1. TlCdRhCl6 (P312): DFT-PBEsol cell volume V 247.5 Å³, number of atoms in the cell 9, volume per atom 27.50 Å³